Simulation summary

With r2SCAN, we obtain for tetragonal HfCo4As2 in P42/mnm, tetragonal a conventional cell volume of 184.1 Å³ and a number of formula units Z of 2.
With PBEsol, we obtain for NaAlSe2 in I4/mcm a cell volume V (16 atoms) of 357.9 Å³.
Calculations on rhombohedral potassium lutetium sulfide in R-3m, rhombohedral with r2SCAN yield a unit cell volume (hexagonal axes, Z = 3) of 296.3 Å³ and a volume per atom of 24.69 Å³.
With r2SCAN, we obtain for monoclinic Li47MoO23N in Pm, monoclinic a conventional cell volume of 567.4 Å³, a number of atoms in the cell of 72 and a volume per atom of 7.880 Å³.
With PBE, we obtain for hexagonal Ni3Be4B3 in P63mc, hexagonal a volume of the unit cell of 158.4 Å³, a number of atoms in the cell of 20 and a volume per atom of 7.920 Å³.
Calculations on orthorhombic Ti3Au in Cmcm, orthorhombic with r2SCAN yield a unit cell volume of 271.2 Å³ and a number of formula units Z of 4.
Calculations on NbHf3O8 in P2/m with MACE-MPA-0 (machine-learned potential) yield a unit cell volume (Z = 1) of 152.1 Å³.
Calculations on orthorhombic GeSc2Se2Te2 in Imm2, orthorhombic with PET-OMat-S (machine-learned potential) yield a unit cell volume of 376.2 Å³ and a number of atoms in the cell of 14.